Formula; Symmetry; Theory; Result
IrRh2Al3; C2/m; PET-OMat-S (machine-learned potential); volume of the unit cell (24 atoms) 325.9 Å³
KAg2PuCl6; R-3; r2SCAN+U; volume of the unit cell (hexagonal axes, Z = 3) 876.9 Å³